## kyanite (Al2SiO5) (space group P-1), Mg on Al's site, site 2i at 0.45 0.7 0.7
DD-RSH-CAM results
remark: further charges may be stable
(0/-) charge transition level above the VBM: 2.25 eV
(0/-) charge transition level below the CBM: 7.74 eV

## TaNbCSe2, isolated sheet
DFT (LDA) results
remark: doubtful: it includes the strain energy of another functional's geometry
formation enthalpy: -0.84 eV atom⁻¹